Simulation summary

r²SCAN run on Zr7N8 in P-1, No. 2, sulfur interstitial defect finished: net cell magnetic moment change ΔM for one added S atom = 0.00 μ_B